- Ba₃P₂O₂Se₆ [P3̄m1, trigonal], -0.75% isotropic strain within the (0001) plane: DFT-r2SCAN strain energy per atom 0.507 meV/atom, average in-plane normal stress (+ tensile, − compressive) -0.391 GPa
- NaAlH₃BP₂O₁₀ [C2/c, monoclinic]: DFT-r2SCAN energy above hull (E_hull) 0.0 meV/atom, cohesive energy E_c 5.23 eV per atom, crystal density 2.85 g/cm^3
- Ba₂CaPtO₆ [Fm3̄m, cubic]: DFT-r2SCAN zz component of the Ba electric-field-gradient tensor in its principal axis system 0.00 ×10²¹ V/m², zz component of the Ca electric-field-gradient tensor in its principal axis system 0.00 ×10²¹ V/m², zz component of the Pt electric-field-gradient tensor in its principal axis system 0.00 ×10²¹ V/m², zz component of the O electric-field-gradient tensor in its principal axis system 9.17 ×10²¹ V/m², (V_xx − V_yy)/V_zz at the O site 0.00, O quadrupolar coupling magnitude 5.68 MHz
- C₁₁H₁₆ClNO₂ [P1̄, triclinic]: r²SCAN+rVV10 shear modulus 3.9 GPa, E-modulus 10.8 GPa, lateral contraction ratio ν 0.38, crystal density 1.39 g/cm^3, bulk modulus under hydrostatic loading 14.8 GPa, universal anisotropy 3.7
- KTlCuCl₃ [Cmcm, orthorhombic]: r²SCAN+rVV10 zz component of the Cu electric-field-gradient tensor in its principal axis system -3.02 ×10²¹ V/m², (V_xx − V_yy)/V_zz at the Cu site 0.30, Cu quadrupolar coupling magnitude 16.1 MHz, highest NQR transition frequency for Cu 8.14 MHz
- ZnTi₄N₃ [P6₃/mmc, hexagonal]: DFT-r2SCAN elongation of the Wulff polyhedron 1.13, flatness of the Wulff construction 1, surface area fraction of the dominant form on the equilibrium crystal shape 45 %, Wulff-shape surface energy Σγ_hkl A_hkl/ΣA_hkl 1.93 J m-2, formation energy of a 5 nm nanoparticle -1.373 eV per atom, Wulff crystal sphericity 0.92
- KPd₃Hg₂ (213̄0) [P6/mmm, hexagonal]: DFT-r2SCAN work function Φ 3.3 eV
- V₅GaB₂ [I4/mcm, tetragonal]: DFT-r2SCAN 3d-projected electron count per V site in the occupied bands 3.9, barycentre of the filled part of the V 3d band referenced to the Fermi energy -1.63 eV, 4s-projected electron count per Ga site in the occupied bands 1.2, barycentre of the filled part of the Ga 4s band referenced to the Fermi energy -7.07 eV, 4p-projected electron count per Ga site in the occupied bands 2.7, barycentre of the filled part of the Ga 4p band referenced to the Fermi energy -2.45 eV
- BaSrSn2Se4 [P2/m]: DFT-PBEsol (remark: without LO-TO splitting) highest optical phonon frequency at Γ 146 1/cm
- NaCrHfTe₄ [Cm, monoclinic], AFM, alternating (001) planes: r²SCAN+rVV10 magnetic moment 0.0 μB per atom
- BaZn₂(AsO₄)₂ [P2₁/c, monoclinic]: DFT-r2SCAN minimum arsenic–oxygen bond distance d_min 1.68 angstrom, minimum zinc–oxygen bond distance d_min 1.92 angstrom, minimum barium–oxygen bond distance d_min 2.72 angstrom
- LaPbSbO₆ [P312, trigonal]: HSE06+BSE n(589 nm) with excitonic effects 2.097
- Tl2FeCrF6 [I4/mmm]: r²SCAN+U 3d-projected electron count per Cr site in the occupied bands 4.3, DOS-weighted average of E − E_VBM over occupied Cr 3d states -1.55 eV, 2p-projected electron count per F site in the occupied bands 5.7, DOS-weighted average of E − E_VBM over occupied F 2p states -5.69 eV
- CaPd₃ZnAl [P2/m, monoclinic], using the CaNi₃ZnAl cell parameters: r²SCAN+rVV10 density of states within about 0.2 eV of the Fermi energy 0.357 states/eV per atom
- CuMnP₂S₆ [C2, monoclinic]: r²SCAN+rVV10 shifted to the HSE06 gap theoretical absorption onset energy minus bandgap 0.10 eV, direct-transition absorption onset at α = 10 × 10⁴ cm⁻¹ 1.17 eV, ideal PCE at 0.5 μm absorber thickness (direct transitions only) 28.3 %
- HfSnO₄ [Cmmm, orthorhombic], Hf vacancy (V_{Hf}), at the allowed chemical potentials that minimize its formation energy: r²SCAN with HSE06 band edges formation energy ΔE_f with the Fermi level at the center of the bandgap 7.05 eV
- MnTeO₄ [P2/c, monoclinic]: r²SCAN + spin-orbit coupling magnetic anisotropy energy density 0.20 MJ/m³, E_MCA 0.087 meV per magnetic atom
- LaCrSi [Pnma, orthorhombic]: DFT-r2SCAN θ_CW -218 K, spin-wave velocity along the fastest direction 54 km/s, minimum spin-wave velocity 41 km/s
- TcAlGe [P4/nmm]: DFT-HSE06 theoretical band gap 1.1 eV
- LaNiPdSn₂ [P4/nmm, tetragonal]: DFT-r2SCAN zz component of the La electric-field-gradient tensor in its principal axis system 2.45 ×10²¹ V/m², (V_xx − V_yy)/V_zz at the La site 0.00, La quadrupolar coupling magnitude 12.2 MHz, highest NQR transition frequency for La 2.61 MHz, zz component of the Ni electric-field-gradient tensor in its principal axis system -1.28 ×10²¹ V/m², (V_xx − V_yy)/V_zz at the Ni site 0.00
- YFeF₆ [C2/m, monoclinic]: r²SCAN+U+rVV10 shifted to the HSE06 gap long-wavelength refractive index 1.54, optical permittivity ε_opt 2.38, refractive index at 589 nm 1.56, optical anisotropy Δn in the long-wavelength limit 0.081, optical anisotropy Δn (589 nm) 0.085, Abbe number (ν_d) 53
- Co₃Al₂Si₃ (001) [P1̄, triclinic], outermost layer Si, subsurface Co and Si and, on the other side, outermost layer Al, subsurface Co and Si: DFT-r2SCAN surface energy γ̄ (mean of top and bottom surfaces) 1.65 J m-2, average of the principal surface stresses (mean of both faces, tension positive) 3.2 N/m
- cesium hexafluoroantimonate [R3̄, rhombohedral]: DFT-r2SCAN CBM effective mass 0.89 m_e
- kesterite Ag2ZnGeS4 [I-4], electrons: HSE06 + spin-orbit coupling maximum PF/τ at 300 K 1.8 ×10¹⁰ W/(m K² s), maximum PF/τ at 600 K 4.9 ×10¹⁰ W/(m K² s), maximum PF/τ at 900 K 8.7 ×10¹⁰ W/(m K² s)